DFT results

We ran r²SCAN on Al on Ga's site next to Ca on Ga's site in beta-Ga2O3 in C2/m and found that its (+1/0) level relative to the valence band maximum is -0.10 eV and its (0/−1) level relative to the valence band maximum is 0.22 eV.

When O vacancy in Ba3Sr4O7 in Immm (site 4j at 0.5 0 0.07) is calculated with HSE (remark: further charges may be stable), the (+2/+1) level relative to the valence band maximum is 2.27 eV, the (+2/+1) level's depth below the conduction band minimum is 1.59 eV, the (+1/0) level relative to the valence band maximum is 3.69 eV and the (+1/0) level's depth below the conduction band minimum is 0.16 eV.

When the F_{O} defect in calcite-type magnesium carbonate is calculated with HSE, the (+1/0) level relative to the valence band maximum is 4.22 eV, the (+1/0) level's depth below the conduction band minimum is 2.94 eV, the (0/−1) level relative to the valence band maximum is 5.17 eV and the (0/−1) level's depth below the conduction band minimum is 1.99 eV.

When the Mg_{Tb} defect in tetragonal terbium phosphate is calculated with r2SCAN with HSE06 band edges (remark: further charges may be stable; 4f levels left out), the (0/−1) level relative to the valence band maximum is 1.36 eV and the (0/−1) level's depth below the conduction band minimum is 6.52 eV.

We ran DD-RSH-CAM on the V_{N} defect in beta-germanium nitride (6h position, fractional coordinates 0.33, 0.3, 0.25) (remark: further charges may be stable) and found that its (+1/−1) level relative to the valence band maximum is 3.05 eV, its (+1/−1) level's depth below the conduction band minimum is 1.38 eV, its (−1/−2) level relative to the valence band maximum is 4.25 eV and its (−1/−2) level's depth below the conduction band minimum is 0.17 eV.

When the Hᵢ defect in pyrochlore scandium disilicate in Fd3̄m is calculated with r2SCAN with HSE06 band edges, the (+1/−1) level relative to the valence band maximum is 3.84 eV and the (+1/−1) level's depth below the conduction band minimum is 1.83 eV.

When S vacancy in hexagonal Y2O2S in P-3m1 is calculated with r2SCAN with HSE06 band edges (remark: further charges may be stable), the (+2/+1) level relative to the valence band maximum is 2.08 eV, the (+2/+1) level's depth below the conduction band minimum is 2.05 eV, the (+1/0) level relative to the valence band maximum is 2.98 eV and the (+1/0) level's depth below the conduction band minimum is 1.16 eV.

When the V_{Ca} defect in TiSc₂CaO₆ in R3 is calculated with DD-RSH-CAM, the (+4/+3) level relative to the valence band maximum is 1.58 eV, the (+4/+3) level's depth below the conduction band minimum is 5.07 eV, the (−1/−2) level relative to the valence band maximum is 2.29 eV and the (−1/−2) level's depth below the conduction band minimum is 4.36 eV.

We ran HSE on the C_{N} defect in SrSiN₂ in P2₁/c (on the 4e position, fractional coordinates 0.28, 0.73, 0.12) and found that its (+1/0) level relative to the valence band maximum is 0.41 eV, its (+1/0) level's depth below the conduction band minimum is 3.66 eV, its (0/−1) level relative to the valence band maximum is 1.41 eV and its (0/−1) level's depth below the conduction band minimum is 2.66 eV.

We ran HSE on the Cl_{Se} defect in ZrSe₃ (zirconium triselenide) in P2₁/m (on the 2e position, fractional coordinates 0.74, 0.25, 0.45) (remark: further charges may be stable) and found that its (+1/0) level relative to the valence band maximum is 1.00 eV and its (+1/0) level's depth below the conduction band minimum is 0.04 eV.

When the O_{N} defect in AlInN₂ in Pna2₁ (4a (0.06, 0.6, 0.35)) is calculated with r2SCAN with HSE06 band edges, the (+1/0) level relative to the valence band maximum is 2.75 eV and the (+1/0) level's depth below the conduction band minimum is 0.03 eV.

We ran r2SCAN+rVV10 with HSE06 band edges on the V_{Se} defect in Bi₂AgSe₃Cl in P2₁/m (on the 2e position, fractional coordinates 0.69, 0.25, 0.59) (remark: further charges may be stable) and found that its (+2/0) level relative to the valence band maximum is 0.62 eV and its (+2/0) level's depth below the conduction band minimum is 0.49 eV.

We ran r2SCAN with HSE06 band edges on the Oᵢ defect in BiMg₂O₆P in Pnma (remark: further charges may be stable) and found that its (+1/0) level relative to the valence band maximum is 1.04 eV, its (+1/0) level's depth below the conduction band minimum is 4.04 eV, its (0/−2) level relative to the valence band maximum is 2.54 eV and its (0/−2) level's depth below the conduction band minimum is 2.54 eV.

When Cd on Ga's site next to Cd on Ga's site in wurtzite GaN in P63mc is calculated with HSE, the (+1/0) level relative to the valence band maximum is 0.05 eV, the (+1/0) level's depth below the conduction band minimum is 3.15 eV, the (0/−1) level relative to the valence band maximum is 0.38 eV, the (0/−1) level's depth below the conduction band minimum is 2.82 eV, the (−1/−2) level relative to the valence band maximum is 1.33 eV and the (−1/−2) level's depth below the conduction band minimum is 1.87 eV.

When the Ti_{Nb} defect in scheelite lutetium niobate in I4₁/a is calculated with HSE, the (+1/−1) level relative to the valence band maximum is 1.16 eV and the (+1/−1) level's depth below the conduction band minimum is 4.19 eV.

When V on Nb's site in Ba2GaNbO6 in Fm-3m is calculated with r2SCAN with HSE06 band edges (remark: further charges may be stable), the (0/−1) level relative to the valence band maximum is 2.91 eV and the (0/−1) level's depth below the conduction band minimum is 1.90 eV.

When the Hᵢ defect in CdHg₂MgTe₄ in I4̄2m is calculated with HSE, the (+1/0) level relative to the valence band maximum is 1.11 eV and the (+1/0) level's depth below the conduction band minimum is 0.00 eV.

We ran HSE on the Li_{Sr} defect in WSrBa₂O₆ in R3̄ and found that its (+1/−1) level relative to the valence band maximum is 1.34 eV and its (+1/−1) level's depth below the conduction band minimum is 3.10 eV.

When interstitial H in AlTaO4 in Pbcn is calculated with DD-RSH-CAM (remark: further charges may be stable), the (+1/0) level relative to the valence band maximum is 5.43 eV, the (+1/0) level's depth below the conduction band minimum is 0.74 eV, the (0/−1) level relative to the valence band maximum is 6.17 eV and the (0/−1) level's depth below the conduction band minimum is 0.00 eV.

When Nb on Zr's site in Mg4ZrN4 in P-1 is calculated with r2SCAN with HSE06 band edges (remark: further charges may be stable; Its formation energy is below zero at every Fermi level, so either the crystal takes up this defect in bulk, or a competing phase that would limit it isn't listed), the (+1/0) level relative to the valence band maximum is 2.38 eV and the (+1/0) level's depth below the conduction band minimum is 0.03 eV.

When the Cl_{O} defect in Ba₂OTe in P4/nmm is calculated with HSE, the (+1/0) level relative to the valence band maximum is 2.58 eV and the (+1/0) level's depth below the conduction band minimum is 0.02 eV.

When the Te_{Ga} defect in GaBiTeO₆ in P312 is calculated with HSE, the (+3/+1) level relative to the valence band maximum is 1.69 eV and the (+3/+1) level's depth below the conduction band minimum is 1.90 eV.

When C on O's site in Ba3Ti2O7 in Fmm2 (site 16e at 0.24 0.09 0.27) is calculated with r2SCAN with HSE06 band edges, the (−1/−2) level relative to the valence band maximum is 2.81 eV and the (−1/−2) level's depth below the conduction band minimum is 1.06 eV.

When interstitial H in CuGeAsS in R3m is calculated with r2SCAN with HSE06 band edges, the (+1/0) level relative to the valence band maximum is 0.37 eV and the (+1/0) level's depth below the conduction band minimum is 0.02 eV.

We ran DD-RSH-CAM on the P_{Se} defect in BaSe₃ (barium triselenide) in P4̄2₁m (on the 2c site with fractional coordinates (0, 0.5, 0.17)) and found that its (+1/0) level relative to the valence band maximum is 0.32 eV, its (+1/0) level's depth below the conduction band minimum is 1.83 eV, its (0/−1) level relative to the valence band maximum is 1.13 eV and its (0/−1) level's depth below the conduction band minimum is 1.02 eV.

When the N_{Si} defect in Ir₃Si₅ in P2₁/c (on the 4e position, fractional coordinates 0.45, 0.22, 0.31) is calculated with HSE, the (−1/−2) level relative to the valence band maximum is 1.16 eV, the (−1/−2) level's depth below the conduction band minimum is 0.34 eV, the (−2/−3) level relative to the valence band maximum is 1.17 eV and the (−2/−3) level's depth below the conduction band minimum is 0.33 eV.

We ran DD-RSH-CAM on the Li_{Ca} defect in CaH₂P₂O₇ (calcium acid pyrophosphate) in C2/c (remark: further charges may be stable) and found that its (0/−1) level relative to the valence band maximum is 3.67 eV and its (0/−1) level's depth below the conduction band minimum is 7.02 eV.

We ran HSE on the Si_{Al}–Ge_{Al} center in alpha-alumina in R3̄c and found that its (+2/0) level relative to the valence band maximum is 5.11 eV, its (+2/0) level's depth below the conduction band minimum is 3.00 eV, its (0/−2) level relative to the valence band maximum is 6.65 eV and its (0/−2) level's depth below the conduction band minimum is 1.45 eV.

When N on Se's site in Mg2Zn3SeS4 in I-4m2 is calculated with HSE (remark: further charges may be stable), the (0/−1) level relative to the valence band maximum is 0.72 eV and the (0/−1) level's depth below the conduction band minimum is 2.81 eV.

When Al on C's site next to interstitial C in C in Fd-3m is calculated with r²SCAN (remark: Al_C–C_i(+3) has rearranged away from the named sites; Al_C–C_i(+3) may not be converged; Al_C–C_i(+2) has rearranged away from the named sites), the (+3/+2) level relative to the valence band maximum is 0.12 eV.

When Si on Zr's site next to Ti on Zr's site in monoclinic ZrO2 in P21/c is calculated with PBE0 (remark: some electrons of Si_Zr–Ti_Zr(-2) may be the host's own), the (−1/−2) level relative to the valence band maximum is 5.33 eV.

We ran r2SCAN with HSE06 band edges on the Inᵢ defect in Ga₇InO₁₂ in P1̄ (remark: further charges may be stable) and found that its (+1/0) level relative to the valence band maximum is 3.90 eV and its (+1/0) level's depth below the conduction band minimum is 0.03 eV.